Calculated properties

r2SCAN meta-GGA predicts that orthorhombic tungsten diarsenide (Cmc21) (-1.5% uniaxial strain parallel to [001]) has an average volume per atom of 17 A^3/atom.
r2SCAN meta-GGA gives orthorhombic F5InSn (Immm) ((001) biaxial strain, ε = +1.5%) an average volume per atom of 21 A^3/atom.
r2SCAN meta-GGA gives Zr3Cu2 (P4/mmm) an average volume per atom of 19 A^3/atom.
SevenNet-0+D3(BJ) (machine-learned potential) predicts that MgGa2Se3Te (P1) (-0.75% uniaxial strain along [010]) has an average volume per atom of 26 A^3/atom.